formula & symmetry & theory & cell volume [Å³] & number of atoms in the cell \\
\hline
HgSnAs$_{2}$ & Pmn2$_{1}$, no. 31 & PBEsol & 228.1 & 8 \\